Simulation summary

Sc2AuN [Cmcm] | r2SCAN meta-GGA | total spin magnetization with SOC: 0.28 μB per formula unit
Ti3Pt2Ga3 [P-62m] | r2SCAN meta-GGA | total spin magnetization with SOC: 0.33 μB per formula unit
Ti3Au4In [P4/mmm] | r2SCAN meta-GGA | total spin magnetization with SOC: 3.54 μB per formula unit
MgHfRhIn [P4mm] | r2SCAN meta-GGA | total spin magnetization with SOC: 0.16 μB per formula unit
Cs2UW3O12 [P2/m] | r2SCAN+U | total spin magnetization with SOC: 0.93 μB per formula unit
Nb3V3Pt2 [R32] | r2SCAN meta-GGA | total spin magnetization with SOC: 0.67 μB per formula unit
GaTa4Te4S4 [F-43m] | r2SCAN+rVV10 | total spin magnetization with SOC: 0.67 μB per formula unit
Sc4HfCu5 [P4/mmm] | r2SCAN meta-GGA | total spin magnetization with SOC: 0.34 μB per formula unit
La6RhSb2 [P-62m] | r2SCAN+rVV10 | total spin magnetization with SOC: 1.31 μB per formula unit
Rb2PtAs [Cmcm] | r2SCAN+rVV10 | total spin magnetization with SOC: 0.46 μB per formula unit
V11W2 [R-3m] | r2SCAN meta-GGA | total spin magnetization with SOC: 0.32 μB per formula unit
Rb2GaTe3O12 [R-3m] | r2SCAN meta-GGA | total spin magnetization with SOC: 1.00 μB per formula unit
Ni3Mn2W(PO4)6 [P1] | r2SCAN+U | total spin magnetization with SOC: 14.00 μB per formula unit
PbY6O12 [P-1] | r2SCAN meta-GGA | total spin magnetization with SOC: 1.00 μB per formula unit
Ce3N2Te2 [C2/m] | r2SCAN meta-GGA | total spin magnetization with SOC: 1.97 μB per formula unit
TlMg4Mn6O15 [R32] | r2SCAN+U | total spin magnetization with SOC: 21.00 μB per formula unit